Calculated properties

formula	space group	functional	remark	result
BaAg2Sb2	P4/nmm	r2SCAN+rVV10	-	unit cell volume 268.0 Å³; number of atoms in the cell 10
InBN2	P3m1	revTPSS	-	volume of the conventional unit cell 42.19 Å³; number of formula units Z 1
Cu4Mg2SiGeS8	Pm	PBEsol	-	conventional cell volume 297.9 Å³; number of formula units Z 1
Sc2GeSe4	Fd-3m	LDA	-	volume of the conventional unit cell 1363 Å³; number of formula units Z 8
La2RhGe6	P-3m1	r2SCAN	-	unit cell volume (9 atoms) 181.1 Å³
Ga5P2As3	R3m	PBE+D3	-	volume of the conventional unit cell (hexagonal axes, 30 atoms) 674.8 Å³
PtNiSi2	Pmc21	PBE	-	unit cell volume (8 atoms) 110.1 Å³
ScHf2N3	P63mc	r2SCAN	-	volume of the unit cell (Z = 2) 138.0 Å³
CuGeNO	Pmc21	r2SCAN	-	conventional cell volume (Z = 2) 105.4 Å³; volume per atom 13.18 Å³
AuInBr4	R-3m	PBE+D3(BJ)	-	unit cell volume (hexagonal axes) 1003 Å³; number of atoms in the cell 36; volume per atom 27.87 Å³
Ag3Pd3Sn2	Pm	MACE-MPA-0 (machine-learned potential)	doubtful: it relaxed to a cell whose proportions differ from the given one's by over 8%	volume of the conventional unit cell 142.1 Å³; number of atoms in the cell 8
Pb2SnSe3	P-3m1	r2SCAN	-	unit cell volume (Z = 1) 172.7 Å³
ordered Ir2Mg0.5Zn0.5Hf	I4/mmm	PET-MAD-S 1.6 (machine-learned potential)	-	cell volume V (16 atoms) 250.8 Å³
CoCd2	Fddd	PET-OMat-S (machine-learned potential)	-	volume of the conventional unit cell (48 atoms) 875.5 Å³
V2PTe2	R-3m	r2SCAN+rVV10	-	unit cell volume (hexagonal axes, Z = 3) 319.6 Å³
LaBiAl2O6	P-3m1	MACE-MPA-0 (machine-learned potential)	-	cell volume V (10 atoms) 133.9 Å³
Mn5RuAl3B6	Amm2	r2SCAN	-	unit cell volume (Z = 2) 289.5 Å³
LiV2F7	C2/c	PBE+U	-	unit cell volume 484.0 Å³; number of formula units Z 4
LaGaO3	I4/mcm	SevenNet-0 (machine-learned potential)	-	volume of the unit cell (20 atoms) 241.6 Å³
Ru3P2	P-3m1	r2SCAN	-	unit-cell volume (Z = 1) 68.80 Å³
TaVRe2	Fm-3m	r2SCAN	-	unit cell volume 241.0 Å³; number of atoms in the cell 16; volume per atom 15.06 Å³
HfZrTi2N4	P4/mmm	r2SCAN	-	unit cell volume 86.38 Å³; number of formula units Z 1; volume per atom 10.80 Å³
La2Mg5Zn12	R-3m	r2SCAN	-	cell volume (hexagonal axes, Z = 3) 1035 Å³
Cu2Ag	P-3m1	MS-PBEl	-	cell volume V (6 atoms) 80.39 Å³